compound  space group  theory  remark  result
CoPd5  R32, No. 155  BLYP  -  magnetic moment 3.67 μB/formula unit
LiAlTe3  Cc  r2SCAN+rVV10  -  magnetic moment 0.00 μB/formula unit
inverse Heusler CoMn2Sb  -  GGA-PBEsol  other calculations of this phase find no net moment  total magnetic moment per formula unit 4.00 μB
Ga3Sc5  P6_3/mcm, No. 193  vdW-DF-cx  -  magnetic moment 0.00 μB/formula unit